Computed values

According to r2SCAN, Cr2AlB6 (space group P6/mmm) has a ρλ along the worst axis of 21.9 ×10⁻¹⁶ Ω m² and a current spin polarization of -19 %.
At the r²SCAN+U level, CaCoF6 (space group R-3) (at 300 K) shows a median MFP of heat-carrying phonons of 10 nm, a median heat-carrier speed of 3.1 km s⁻¹ and a thermal-conductivity-weighted median phonon lifetime of 3.5 ps.
At the r2SCAN level, Sc2HfNi4Si4 (space group Immm) shows a bulk elastic modulus of 163 GPa.
According to r²SCAN+U, DyFe2PaO8 (space group I-4m2, No. 119) has a volume of 13.4 Å^3/atom.
According to r²SCAN+rVV10 shifted to the HSE06 gap, Se2O3F2 (space group P-1, No. 2) has an index of refraction at 589 nm along a principal axis tilted 22° from b of 1.84, a refractive index at 589 nm in a direction 33° from the a axis of 1.86 and a 589 nm refractive index for polarization 9° off the c-axis of 1.98.
According to r²SCAN+rVV10 with HSE06 band edges, a vacant silver site in AgAlSiSe4 (space group I-4, No. 82) (growth conditions most conducive to defect formation) (remark: further charges may be stable) has an E_form at the VBM (q = 0) of 1.02 eV and an E_form at the VBM (q = -1) of 1.17 eV.
At the r²SCAN+U level, BeCr2O4 (space group Pnma, No. 62) shows a highest phonon frequency ω_max of 991 1/cm, a highest longitudinal-optic mode frequency at the Brillouin zone centre of 988 1/cm, a first moment of the normalized phonon density of states of 486 1/cm, a Debye temp. (from avg. phonon frequency) of 931 K, a maximum phonon gap of 83 1/cm and a ZPVE of 90.3 meV atom⁻¹.
At the r²SCAN+U shifted to the HSE06 gap level, Ba2CuMn(P2O7)2 (space group P1) shows a static index of refraction (electronic only) of 1.68, a high-frequency dielectric constant of 2.81, a n at 589 nm of 1.70, an optical birefringence (λ → ∞) of 0.064, a 589 nm birefringence of 0.079 and a lowest photon energy with direct absorption coefficient α_dir ≥ 1 μm⁻¹ of 2.63 eV.